DFT results

[r2SCAN+rVV10] amorphous Ge36Te34As30 (remark: a learned potential made the glass; this method failed its lab check; its conductivities tend to be low): κ_AF(100 K) = 0.148 W m-1 K-1, κ_AF(150 K) = 0.156 W m-1 K-1, κ_AF(200 K) = 0.159 W m-1 K-1, κ_AF(250 K) = 0.161 W m-1 K-1, κ_AF(400 K) = 0.163 W m-1 K-1, κ_AF(500 K) = 0.163 W m-1 K-1
[r2SCAN+rVV10] amorphous Ga35Sn33Zn32 oxide (remark: a learned potential made the glass; this method failed its lab check; its conductivities tend to be low): κ_AF(600 K) = 0.919 W m-1 K-1
[r2SCAN+rVV10] amorphous Se50Te37Ge13 (remark: a learned potential made the glass; this method failed its lab check; its conductivities tend to be low): κ_AF(100 K) = 0.122 W m-1 K-1, κ_AF(150 K) = 0.126 W m-1 K-1, κ_AF(200 K) = 0.128 W m-1 K-1, κ_AF(250 K) = 0.129 W m-1 K-1, κ_AF(400 K) = 0.130 W m-1 K-1, κ_AF(500 K) = 0.130 W m-1 K-1
[r2SCAN+rVV10] amorphous In2O3-SiO2-SnO2-ZnO (molar ratio 50.4:22.6:15:12) (remark: a learned potential made the glass; this method failed its lab check; its conductivities tend to be low): κ_AF(100 K) = 0.410 W m-1 K-1, κ_AF(150 K) = 0.534 W m-1 K-1, κ_AF(200 K) = 0.617 W m-1 K-1, κ_AF(250 K) = 0.674 W m-1 K-1, κ_AF(400 K) = 0.760 W m-1 K-1, κ_AF(500 K) = 0.786 W m-1 K-1
[r2SCAN+rVV10] an amorphous solid of 40.0% P2O5, 20.0% Al2O3, 35.0% Na2O, 5.0% K2O by moles (remark: a learned potential made the glass; this method failed its lab check; its conductivities tend to be low): κ_AF(600 K) = 0.744 W m-1 K-1
[r2SCAN+rVV10] amorphous B2O3-SiO2 (molar ratio 37.9:62.1) (remark: a learned potential made the glass; the cells have voids; this method failed its lab check; its conductivities tend to be low): κ_AF(600 K) = 0.887 W m-1 K-1
[r2SCAN+rVV10] amorphous C83N7Si10 (ρ = 3.096 g/cm³) (remark: a learned potential made the glass; the glass is under strong stress; this method failed its lab check; its conductivities tend to be low): κ_AF(600 K) = 2.53 W m-1 K-1
[r2SCAN+rVV10] amorphous Si0.95Sr0.05O0.09N1.24 (remark: a learned potential made the glass; this method failed its lab check; its conductivities tend to be low): κ_AF(100 K) = 0.448 W m-1 K-1, κ_AF(150 K) = 0.746 W m-1 K-1, κ_AF(200 K) = 0.983 W m-1 K-1, κ_AF(250 K) = 1.16 W m-1 K-1, κ_AF(400 K) = 1.48 W m-1 K-1, κ_AF(500 K) = 1.59 W m-1 K-1
[r2SCAN+rVV10] amorphous B2O3-SiO2 (molar ratio 53.8:46.2) (remark: a learned potential made the glass; this method failed its lab check; its conductivities tend to be low): κ_AF(100 K) = 0.318 W m-1 K-1, κ_AF(150 K) = 0.429 W m-1 K-1, κ_AF(200 K) = 0.516 W m-1 K-1, κ_AF(250 K) = 0.586 W m-1 K-1, κ_AF(400 K) = 0.735 W m-1 K-1, κ_AF(500 K) = 0.801 W m-1 K-1
[r2SCAN+rVV10] amorphous S50Se35Ge15 (remark: a learned potential made the glass; this method failed its lab check; its conductivities tend to be low): κ_AF(600 K) = 0.134 W m-1 K-1
[r2SCAN+rVV10] amorphous SnO2-ZnO-In2O3 (25.4 mol% ZnO and 10.5 mol% In2O3, balance SnO2) (remark: a learned potential made the glass; this method failed its lab check; its conductivities tend to be low): κ_AF(600 K) = 0.897 W m-1 K-1
[r2SCAN+rVV10] amorphous Hf51Al36Zr13 oxide (remark: a learned potential made the glass; this method failed its lab check; its conductivities tend to be low): κ_AF(100 K) = 0.379 W m-1 K-1, κ_AF(150 K) = 0.551 W m-1 K-1, κ_AF(200 K) = 0.688 W m-1 K-1, κ_AF(250 K) = 0.791 W m-1 K-1, κ_AF(400 K) = 0.964 W m-1 K-1, κ_AF(500 K) = 1.02 W m-1 K-1